Computed values

crystal, symmetry, theory, result
Ga₃NiLa₂, Cm, r2SCAN, average La Bader charge 1.33 e; average Ni Bader charge -0.75 e; average Ga Bader charge -0.63 e
Rh₅Ti₂Si, Pbam, r2SCAN, average Ti Bader charge 1.56 e; average Rh Bader charge -0.75 e; average Si Bader charge 0.65 e
TiPd8Zn2, Immm, r2SCAN, average Ti Bader charge 1.60 e; average Pd Bader charge -0.33 e; average Zn Bader charge 0.50 e
ScCoNiSn, F-43m, r2SCAN, average Sc Bader charge 1.48 e; average Co Bader charge -0.50 e; average Ni Bader charge -0.73 e; average Sn Bader charge -0.25 e
Zn₄Ag₃Sc₂, P3̄m1, r2SCAN, average Sc Bader charge 1.50 e; average Ag Bader charge -0.63 e; average Zn Bader charge -0.28 e
NiMg₃₀SrO₃₂, P4/mmm, r2SCAN+U, average Sr Bader charge 1.46 e; average Mg Bader charge 1.74 e; average Ni Bader charge 1.24 e; average O Bader charge -1.72 e
Nb₃Rb₂O₅Cl₇, C2/c, r2SCAN, average Rb Bader charge 0.89 e; average Nb Bader charge 2.75 e; average O Bader charge -1.09 e; average Cl Bader charge -0.65 e
YMnIrGe2, I-4m2, r2SCAN, average Y Bader charge 1.71 e; average Mn Bader charge 0.66 e; average Ir Bader charge -1.25 e; average Ge Bader charge -0.56 e
FrNiC₂O₆, R3̄, r2SCAN+U, average Fr Bader charge 0.93 e; average Ni Bader charge 1.50 e; average C Bader charge 2.39 e; average O Bader charge -1.20 e
Pd₄LaB, P6/mmm, r2SCAN, average La Bader charge 1.63 e; average Pd Bader charge -0.43 e; average B Bader charge 0.07 e
NbKO₃, P4mm, r2SCAN, average K Bader charge 0.84 e; average Nb Bader charge 2.86 e; average O Bader charge -1.23 e
AlAu₄Ti, C2/m, r2SCAN, average Ti Bader charge 1.61 e; average Au Bader charge -0.87 e; average Al Bader charge 1.86 e